r2SCAN gives MgSnN2 (Pna21) an exothermicity of the O2 uptake reaction of 7.89 eV per molecule and a first-step gravimetric O2 capacity of 9.4 %.